Computed values

According to r2SCAN with HSE06 band edges, Ba on Sr's site in BaSr3F8 (Pm-3m) has a unpaired electrons (charge 0) of 0.00 and a unpaired electrons (charge -1) of 1.
According to r2SCAN+rVV10 with HSE06 band edges, Fe on Ge's site in Ba2GeTe2Se2 (P21/m) has a unpaired electrons (charge 0) of 4 and a unpaired electrons (charge -1) of 5.